Calculated properties

formula & symmetry & functional & result \\
\hline
monoclinic TiPt$_{2}$SSe$_{5}$ & Cm & r2SCAN+D3(BJ) & volume of the conventional unit cell 384.2 Å³; number of formula units Z 2 \\
ThCr2Si2-type PrNi$_{2}$As$_{2}$ & - & DFT-r2SCAN & volume of the conventional unit cell 168.3 Å³; number of formula units Z 2; volume per atom 16.83 Å³ \\
monoclinic PbHgSSe & Cm & MACE-MPA-0 (machine-learned potential) & volume of the conventional unit cell 458.2 Å³; number of formula units Z 4; volume per atom 28.64 Å³ \\
tetragonal LaOCl & P4/nmm & DFT-PBE & volume of the conventional unit cell 119.5 Å³; number of formula units Z 2; volume per atom 19.91 Å³ \\